Calculated properties

At the DD-RSH-CAM level, Nb_{Zr} in Sr2Zr3O8 (#12) (4h site at (0, 0.26, 0.5)) shows a (+/0) level relative to the valence band maximum of 4.95 eV, a (+/0) level's depth below the conduction band minimum of 2.24 eV, a (0/-) level relative to the valence band maximum of 5.83 eV and a (0/-) level's depth below the conduction band minimum of 1.37 eV.
According to r2SCAN meta-GGA, O_{i} in monoclinic ZrO2 (#14) has a (2+/0) level relative to the valence band maximum of 0.23 eV and a (0/2-) level relative to the valence band maximum of 1.66 eV.
At the HSE06 hybrid DFT level, Sc_{Mg} in Mg2PN3 (#36) (remark: further charges may be stable) shows a (+/0) level relative to the valence band maximum of 3.94 eV, a (+/0) level's depth below the conduction band minimum of 1.13 eV, a (0/-) level relative to the valence band maximum of 4.50 eV, a (0/-) level's depth below the conduction band minimum of 0.56 eV, a (-/3-) level relative to the valence band maximum of 4.80 eV and a (-/3-) level's depth below the conduction band minimum of 0.27 eV.
According to HSE06 hybrid DFT, Ge_{i} in Ga2GeO5 (#63) (remark: further charges may be stable) has a (2+/+) level relative to the valence band maximum of 4.48 eV, a (2+/+) level's depth below the conduction band minimum of 0.07 eV, a (+/0) level relative to the valence band maximum of 4.53 eV and a (+/0) level's depth below the conduction band minimum of 0.02 eV.
According to r²SCAN with HSE06 band edges, N_{Al} in rock-salt AlN has a (2+/+) level relative to the valence band maximum of 0.73 eV, a (2+/+) level's depth below the conduction band minimum of 5.33 eV, a (+/0) level relative to the valence band maximum of 1.29 eV, a (+/0) level's depth below the conduction band minimum of 4.76 eV, a (0/2-) level relative to the valence band maximum of 1.79 eV and a (0/2-) level's depth below the conduction band minimum of 4.26 eV.
According to r²SCAN with HSE06 band edges, Mg on Si's site in Na2MgSi5O12 (P2/c) (site 2f at 0.5 0.85 0.25) (remark: further charges may be stable) has a (-/2-) level relative to the valence band maximum of 2.47 eV and a (-/2-) level's depth below the conduction band minimum of 4.53 eV.
At the DD-RSH-CAM level, V_{Br} in C12H18Br4 (#9) (at (0.36, 0.02, 0.31), Wyckoff 4a) shows a (+/0) level relative to the valence band maximum of 1.85 eV, a (+/0) level's depth below the conduction band minimum of 5.39 eV, a (0/-) level relative to the valence band maximum of 3.49 eV and a (0/-) level's depth below the conduction band minimum of 3.74 eV.
According to HSE06 hybrid DFT, V_{Cu} in chalcopyrite CuGaS2 (#122) has a (0/-) level relative to the valence band maximum of 0.09 eV and a (0/-) level's depth below the conduction band minimum of 2.05 eV.
At the HSE06 hybrid DFT level, V_{Ge} in Li4GeO4 (#63) (remark: further charges may be stable) shows a (2+/0) level relative to the valence band maximum of 1.84 eV, a (2+/0) level's depth below the conduction band minimum of 4.35 eV, a (0/-) level relative to the valence band maximum of 2.48 eV, a (0/-) level's depth below the conduction band minimum of 3.71 eV, a (-/2-) level relative to the valence band maximum of 3.22 eV and a (-/2-) level's depth below the conduction band minimum of 2.97 eV.
According to r²SCAN with HSE06 band edges, Mg vacancy in Mg3BiN (Pm-3m) has a (0/-) level relative to the valence band maximum of 0.01 eV, a (0/-) level's depth below the conduction band minimum of 1.25 eV, a (-/2-) level relative to the valence band maximum of 0.03 eV and a (-/2-) level's depth below the conduction band minimum of 1.23 eV.
According to HSE06 hybrid DFT, In_{Zr} in ordered Hf0.5Zr0.5O2 (#65) (remark: further charges may be stable) has a (+/0) level relative to the valence band maximum of 0.20 eV, a (+/0) level's depth below the conduction band minimum of 5.11 eV, a (0/-) level relative to the valence band maximum of 0.37 eV and a (0/-) level's depth below the conduction band minimum of 4.94 eV.
At the HSE06 hybrid DFT level, As on Si's site next to C on O's site in α-quartz SiO2 (P3221) (remark: As_Si–C_O can rearrange into a lower defect) shows a (0/-) level relative to the valence band maximum of 5.26 eV and a (0/-) level's depth below the conduction band minimum of 2.52 eV.